DFT (r2SCAN) predicts that Tc2P [Pnma] has a cell volume of 160.3 Å³, a number of formula units Z of 4 and a volume per atom of 13.36 Å³.

DFT (PBEsol) gives IrPdGe2 [Pmn21] a cell volume V (Z = 2) of 124.3 Å³.